Simulation summary

With r2SCAN with HSE06 band edges, we obtain for a substitutional tantalum impurity at the molybdenum site (Ta(Mo)) in Cu2MoO4 [Fddd, orthorhombic] (optimal growth conditions for forming the defect) a defect formation energy ΔHD,q (q = 0, EF = EV) of 2.29 eV and a defect formation energy ΔHD,q (q = -1, EF = EV) of 2.43 eV.
With r2SCAN+rVV10 with HSE06 band edges, we obtain for a substitutional selenium impurity at the arsenic site (Se(As)) in α-As2Te3 (Wyckoff 4i, x = 0.12, y = 0, z = 0.44, growth conditions giving the defect its lowest formation energy) (remark: further charges may be stable) a defect formation energy ΔHD,q (q = +1, EF = EV) of 0.54 eV and a defect formation energy ΔHD,q (q = -1, EF = EV) of 1.46 eV.
With r2SCAN with HSE06 band edges, we obtain for antisite magnesium on the silicon sublattice (Mg(Si)) in bridgmanite (MgSiO3) (optimal growth conditions for forming the defect) (remark: further charges may be stable) a defect formation energy ΔHD,q (q = -1, EF = EV) of 4.48 eV and a defect formation energy ΔHD,q (q = -2, EF = EV) of 6.48 eV.
With r2SCAN with HSE06 band edges, we obtain for interstitial H in Ti3O3N2 [Cmcm] (in the growth that favours it most) a defect formation energy ΔHD,q (q = +1, EF = EV) of -1.16 eV, a defect formation energy ΔHD,q (q = 0, EF = EV) of 1.56 eV and a defect formation energy ΔHD,q (q = -1, EF = EV) of 4.51 eV.
With r2SCAN+rVV10 with HSE06 band edges, we obtain for a substitutional cobalt impurity at the magnesium site (Co(Mg)) in Cu2MgSiTe3S [Cm, monoclinic] (optimal growth conditions for forming the defect) a defect formation energy ΔHD,q (q = +1, EF = EV) of 1.47 eV, a defect formation energy ΔHD,q (q = 0, EF = EV) of 1.16 eV, a defect formation energy ΔHD,q (q = -1, EF = EV) of 2.15 eV, a defect formation energy ΔHD,q (q = -2, EF = EV) of 4.34 eV and a defect formation energy ΔHD,q (q = -3, EF = EV) of 6.57 eV.
Calculations on Ba on K's site in KScO2 [R-3m] (in the growth that favours it most) with r2SCAN with HSE06 band edges (remark: further charges may be stable) yield a defect formation energy ΔHD,q (q = +1, EF = EV) of -2.71 eV.
Calculations on interstitial Ge in Mg2GeO4 [Imma] (in the growth that favours it most) with r2SCAN with HSE06 band edges (remark: further charges may be stable) yield a defect formation energy ΔHD,q (q = +4, EF = EV) of -8.08 eV, a defect formation energy ΔHD,q (q = +3, EF = EV) of -4.42 eV, a defect formation energy ΔHD,q (q = +2, EF = EV) of -1.37 eV, a defect formation energy ΔHD,q (q = +1, EF = EV) of 3.24 eV and a defect formation energy ΔHD,q (q = 0, EF = EV) of 6.83 eV.
With r2SCAN with HSE06 band edges, we obtain for Cl on O's site in CaSe2O5 [Pbca] (site 8c at 0.1 0.52 0.18, in the growth that favours it most) a defect formation energy ΔHD,q (q = +1, EF = EV) of -0.25 eV, a defect formation energy ΔHD,q (q = 0, EF = EV) of 2.12 eV and a defect formation energy ΔHD,q (q = -1, EF = EV) of 5.07 eV.
Calculations on a substitutional nickel impurity at the germanium site (Ni(Ge)) in SnGeTe2 [R3m, rhombohedral] (optimal growth conditions for forming the defect) with r2SCAN+rVV10 with HSE06 band edges yield a defect formation energy ΔHD,q (q = 0, EF = EV) of 0.68 eV and a defect formation energy ΔHD,q (q = -2, EF = EV) of 0.96 eV.
With r2SCAN with HSE06 band edges, we obtain for a substitutional erbium impurity at the yttrium site (Er(Y)) in monoclinic Y4Al2O9 (4e position (0.28, 0.09, 0.81), grown under conditions most conducive to this defect) a defect formation energy ΔHD,q (q = 0, EF = EV) of 0.12 eV.
With r2SCAN with HSE06 band edges, we obtain for a substitutional silicon impurity at the boron site (Si(B)) in Ba3(BO3)As [P63/mmc, hexagonal] (optimal growth conditions for forming the defect) a defect formation energy ΔHD,q (q = +1, EF = EV) of 1.09 eV, a defect formation energy ΔHD,q (q = 0, EF = EV) of 1.60 eV and a defect formation energy ΔHD,q (q = -1, EF = EV) of 2.77 eV.
With r2SCAN with HSE06 band edges, we obtain for antisite copper on the indium sublattice (Cu(In)) in AgCuIn2S4 [I-42m, tetragonal] (optimal growth conditions for forming the defect) a defect formation energy ΔHD,q (q = -2, EF = EV) of 2.50 eV.
Calculations on antisite yttrium on the strontium sublattice (Y(Sr)) in SrY2O4 [Fd-3m, cubic] (optimal growth conditions for forming the defect) with r2SCAN with HSE06 band edges (remark: further charges may be stable) yield a defect formation energy ΔHD,q (q = +1, EF = EV) of -3.87 eV.
Calculations on a vacant mercury site (Vac(Hg)) in Hg2ZnSe3 [Cc, monoclinic] (4a site (0, 0.08, 0), most favorable growth conditions for the defect) with r2SCAN+rVV10 with HSE06 band edges (remark: further charges may be stable) yield a defect formation energy ΔHD,q (q = +2, EF = EV) of 1.47 eV, a defect formation energy ΔHD,q (q = 0, EF = EV) of 1.51 eV and a defect formation energy ΔHD,q (q = -2, EF = EV) of 2.04 eV.
Calculations on a substitutional aluminum impurity at the beryllium site (Al(Be)) in BeZnSn2As4 [I-4, tetragonal] (optimal growth conditions for forming the defect) with r2SCAN with HSE06 band edges yield a defect formation energy ΔHD,q (q = +1, EF = EV) of -0.33 eV and a defect formation energy ΔHD,q (q = 0, EF = EV) of 0.82 eV.
With r2SCAN with HSE06 band edges, we obtain for Mo vacancy in WMoO6 [Amm2] (in the growth that favours it most) (remark: From another starting structure this defect rearranged the whole cell, so a lower form exists, its energies are upper limits, and its levels may be wrong) a defect formation energy ΔHD,q (q = +1, EF = EV) of 5.41 eV, a defect formation energy ΔHD,q (q = -1, EF = EV) of 8.38 eV, a defect formation energy ΔHD,q (q = -2, EF = EV) of 9.87 eV, a defect formation energy ΔHD,q (q = -5, EF = EV) of 18.06 eV and a defect formation energy ΔHD,q (q = -6, EF = EV) of 19.78 eV.
Calculations on a substitutional magnesium impurity at the lutetium site (Mg(Lu)) in LuNbO4 [P2/c, monoclinic] (optimal growth conditions for forming the defect) with r2SCAN with HSE06 band edges (remark: further charges may be stable) yield a defect formation energy ΔHD,q (q = +2, EF = EV) of 1.09 eV, a defect formation energy ΔHD,q (q = +1, EF = EV) of 2.25 eV, a defect formation energy ΔHD,q (q = 0, EF = EV) of 2.42 eV and a defect formation energy ΔHD,q (q = -1, EF = EV) of 3.17 eV.
With r2SCAN with HSE06 band edges, we obtain for the hydrogen interstitial (H(i)) in RbNbO3 [P4mm, tetragonal] (optimal growth conditions for forming the defect) a defect formation energy ΔHD,q (q = +1, EF = EV) of -1.52 eV, a defect formation energy ΔHD,q (q = 0, EF = EV) of 1.53 eV and a defect formation energy ΔHD,q (q = -1, EF = EV) of 4.69 eV.
Calculations on a substitutional fluorine impurity at the selenium site (F(Se)) in CdAlAsSe [R3m, rhombohedral] (optimal growth conditions for forming the defect) with r2SCAN+rVV10 with HSE06 band edges yield a defect formation energy ΔHD,q (q = +1, EF = EV) of 0.39 eV, a defect formation energy ΔHD,q (q = 0, EF = EV) of 1.72 eV, a defect formation energy ΔHD,q (q = -1, EF = EV) of 2.75 eV and a defect formation energy ΔHD,q (q = -2, EF = EV) of 5.57 eV.
With r2SCAN with HSE06 band edges, we obtain for a substitutional holmium impurity at the zirconium site (Ho(Zr)) in antipolar orthorhombic ZrO2 (optimal growth conditions for forming the defect) (remark: further charges may be stable) a defect formation energy ΔHD,q (q = -1, EF = EV) of 2.74 eV.
Calculations on an oxygen self-interstitial (O(i)) in TiO2-II [Pbcn, orthorhombic] (optimal growth conditions for forming the defect) with r2SCAN with HSE06 band edges yield a defect formation energy ΔHD,q (q = +2, EF = EV) of 1.15 eV, a defect formation energy ΔHD,q (q = +1, EF = EV) of 2.36 eV, a defect formation energy ΔHD,q (q = 0, EF = EV) of 3.57 eV, a defect formation energy ΔHD,q (q = -1, EF = EV) of 6.58 eV and a defect formation energy ΔHD,q (q = -2, EF = EV) of 8.26 eV.
With r2SCAN with HSE06 band edges, we obtain for a substitutional carbon impurity at the germanium site (C(Ge)) in Ge7Si9 [Pm, monoclinic] (Wyckoff site 1b, x = 0.38, y = 0.5, z = 1.0, growth conditions minimizing the defect formation energy) a defect formation energy ΔHD,q (q = 0, EF = EV) of 2.40 eV.
Calculations on the hydrogen interstitial (H(i)) in BaTi2F10 [C2/c, monoclinic] (optimal growth conditions for forming the defect) with r2SCAN with HSE06 band edges yield a defect formation energy ΔHD,q (q = +1, EF = EV) of -3.76 eV, a defect formation energy ΔHD,q (q = 0, EF = EV) of 1.41 eV and a defect formation energy ΔHD,q (q = -1, EF = EV) of 8.16 eV.
Calculations on interstitial As in SrZn2As2 [P-3m1] (in the growth that favours it most) with r2SCAN with HSE06 band edges (remark: further charges may be stable) yield a defect formation energy ΔHD,q (q = +3, EF = EV) of 2.89 eV, a defect formation energy ΔHD,q (q = +2, EF = EV) of 2.81 eV, a defect formation energy ΔHD,q (q = +1, EF = EV) of 2.62 eV, a defect formation energy ΔHD,q (q = 0, EF = EV) of 3.24 eV, a defect formation energy ΔHD,q (q = -1, EF = EV) of 3.73 eV and a defect formation energy ΔHD,q (q = -2, EF = EV) of 5.73 eV.